DFT results

| Compound | Symmetry | Method | Result |
|---|---|---|---|
| AlBeEr | P6$_3$mc, No. 186 | DFT (r2SCAN) | unit cell volume 110.2 Å³; number of atoms in the cell 6; volume per atom 18.36 Å³ |
| PdCo$_4$ | Cmcm, No. 63 | DFT (PBE) | unit cell volume 238.1 Å³; number of atoms in the cell 20; volume per atom 11.91 Å³ |
| CoMnY | Imma, No. 74 | MACE-MPA-0 (machine-learned potential) | unit cell volume (Z = 4) 196.0 Å³ |
| Au$_2$Ir$_3$ | R$\bar{3}$m, No. 166 | PET-OMat-S (machine-learned potential) | unit cell volume (hexagonal axes) 236.6 Å³; number of atoms in the cell 15; volume per atom 15.77 Å³ |